r2SCAN meta-GGA run on Ca₃Y₂ScSe₆ (space group C2/m) finished: main component Vzz of the EFG tensor at Y = -0.26 ×10²¹ V/m², EFG asymmetry parameter η at the Y site = 0.18, main component Vzz of the EFG tensor at Sc = -0.34 ×10²¹ V/m², EFG asymmetry parameter η at the Sc site = 0.20, magnitude of the Sc quadrupole coupling constant = 1.83 MHz, highest zero-field quadrupole resonance frequency of the Sc nuclei = 0.390 MHz
r2SCANh run on SrSn2Se4 (space group Fdd2), on the r2SCAN+rVV10 structure (remark: it relaxed far from the starting structure) finished: calculated Eg^dir = 2.00 eV
r2SCAN meta-GGA run on SrPb₂Br₆·5H₂O (space group C2/c) finished: electron effective mass along a direction 3° from [101̄] = 1.2 m0, effective electron mass in the b direction = 1.5 m0, electron effective mass at 20° from the normal to the ab plane = 2.4 m0
r2SCAN meta-GGA run on Sc₂MnAgC (space group P4/mmm), uniaxial [001] strain of +1% finished: magnetization M = 0.00 μB/atom
r2SCAN meta-GGA run on CoC₂N₄H₂ (space group Pnnm) (remark: without LO-TO splitting) finished: top zone-centre optical mode = 3455 1/cm
vdW-DF-cx run on SrCuZnGa₂ (space group I4̄m2) finished: formation enthalpy = -0.37 eV atom⁻¹
r2SCAN meta-GGA run on Co3RhIr4 (space group Pmma), 193Ir Mössbauer spectrum finished: mean isomer shift δ with respect to metallic iridium = 0.55 mm/s
r2SCAN meta-GGA run on Zr₅C₄Sb (space group R3̄m) finished: bulk modulus B = 179 GPa
r2SCAN+rVV10 shifted to the HSE06 gap run on HgInS (space group C2/m) finished: index of refraction along b at a wavelength of 589 nm = 3.27, refractive index at 589 nm at 8° to the c axis = 3.90, refractive index at 589 nm nearly parallel to a* = 4.55
r2SCAN meta-GGA run on orthorhombic Ag₃Sn finished: formation enthalpy = 0.02 eV atom⁻¹; vs observed: formation enthalpy = -16.8 kJ/mol (298 K)
r2SCAN+rVV10 run on V₄N (space group Pm3̄m), under biaxial strain of +1% in the (110) plane, other dimensions fixed finished: near-Fermi-level density of states (DOS, window half-width ≈ 0.2 eV) = 1.157 states/eV per atom, energy relative to the unstrained structure = 3.353 meV atom⁻¹, avg. in-plane stress (+ = tension) = 4.435 GPa
r2SCAN+rVV10 run on amorphous 37Ta₂O₅·63ZrO₂ (remark: a learned potential made the glass) finished: k_min(300 K) in the Cahill-Pohl model = 0.90 W/(m·K), high-temperature limit of the Cahill-Pohl minimum thermal conductivity = 1.0 W/(m·K), longitudinal sound velocity = 4.72 km s⁻¹, transverse sound velocity vt = 2.54 km s⁻¹